BaPb3Te4 [Cmmm] by r²SCAN+rVV10 -> occupied Te 5s band centre relative to the VBM -10.12 eV, Te 5p orbital occupancy per atom 4.7, occupied Te 5p band centre relative to the VBM -1.47 eV
tetragonal SSn [#87] by r²SCAN+rVV10 -> E_hull 112 meV/atom, E_coh per atom 3.68 eV atom⁻¹, volumetric mass density 4.29 g/cm³, formation energy per atom including spin-orbit coupling -0.401 eV atom⁻¹; vs lab value: SSn (Pnma): cohesive energy = 682 kJ/mol (heats of formation), formation enthalpy = -100 kJ/mol, or -0.518 eV/atom (298 K); SSn (herzenbergite, Pnma): density = 5.2 g/cm³ (from X-ray cell)
wurtzite OZn [#186], Si(Zn)–S(O) pair by r²SCAN -> binding energy ((S(O)–Si(Zn))[2+] from S(O)[0] + Si(Zn)[2+], positive means attraction) -0.66 eV
Ba3P6O6N8 [P-3], S on N's site, site 6g at 0.02 0.33 0.4 by r²SCAN with HSE06 band edges -> ZPL energy for hole capture by the -1 charge state 3.51 eV, Franck–Condon relaxation energy on hole trapping by the -1 charge state 1.46 eV, mean phonon energy ħω for hole capture at q = -1 62 meV, lower bound on the Huang–Rhys factor S for hole capture in charge state -1 23.5, classical energy barrier for hole capture by multiphonon emission at charge -1 0.71 eV, luminescence band maximum for radiative capture of a hole by the defect with charge -1 2.04 eV
Mg3HgO4 [P-43m] by PBEsol -> volume per atom 13.1 Å^3/atom
hexagonal AlCa6N5 [#193] by r²SCAN+SOC (remark: The undoped crystal's own electrons and holes change the coefficient by 10 μV/K or more up to 10¹⁹ per cm³ at 900 K, and the second set's often at heavier doping and lower temperature too. Those values, of which some even have their sign reversed, hang on the gap, and on giving electrons and holes the same relaxation time. r2SCAN usually makes a gap too narrow) -> conductivity-to-relaxation-time ratio (undoped, a direction, 600 K) 0.00092 ×10¹⁸ per Ω m s, conductivity-to-relaxation-time ratio (undoped, a direction, 900 K) 0.036 ×10¹⁸ per Ω m s, intrinsic electrical conductivity in the c direction divided by the relaxation time at 600 K 0.0012 ×10¹⁸ per Ω m s, intrinsic electrical conductivity in the c direction divided by the relaxation time at 900 K 0.048 ×10¹⁸ per Ω m s
MnCu6Au2 [C2/m] by r²SCAN -> largest magnetic moment from the spin density integrated over an atomic sphere 4.04 μ_B
tetragonal AlInAs2(100) [zincblende (110)]/perovskite lanthanum rhodate (001) by r²SCAN+rVV10 -> interface separation energy 2.44 J m⁻², minimum interfacial distance 1.81 Å, interface dipole potential step ΔV 0.93 eV